Computed values

Q: What does r2SCAN+rVV10 give for hexagonal La6PtBi2 in P-62m, No. 189?
A: The distance to the convex hull is 35 meV atom⁻¹, the E_coh per atom is 4.95 eV per atom, the total density of states (TDOS) at EF is 0.69 per eV per atom, the bare Sommerfeld coefficient is 14.67 mJ/(mol K²), the density ρ is 8.27 g/cm3 and the formation energy with SOC is -0.868 eV per atom.

Q: What does DFT-r2SCAN give for orthorhombic Mn2Au3Zn in Cmmm, No. 65?
A: The distance to the convex hull is 6 meV atom⁻¹, the E_coh per atom is 3.33 eV per atom, the total density of states (TDOS) at EF is 0.32 per eV per atom, the bare Sommerfeld coefficient is 4.56 mJ/(mol K²), the density ρ is 13.08 g/cm3 and the formation energy with SOC is -0.314 eV per atom.

Q: What does DFT-r2SCAN give for tetragonal TaPd6Sn in P4/mmm, No. 123?
A: The distance to the convex hull is 14 meV atom⁻¹, the E_coh per atom is 4.96 eV per atom, the total density of states (TDOS) at EF is 0.43 per eV per atom, the bare Sommerfeld coefficient is 8.16 mJ/(mol K²), the density ρ is 12.46 g/cm3 and the formation energy with SOC is -0.479 eV per atom.

Q: What does DFT-r2SCAN give for monoclinic Mg5Zn in Cm, No. 8?
A: The distance to the convex hull is 41 meV atom⁻¹, the E_coh per atom is 1.67 eV per atom, the total density of states (TDOS) at EF is 0.33 per eV per atom, the bare Sommerfeld coefficient is 4.68 mJ/(mol K²) and the density ρ is 2.48 g/cm3.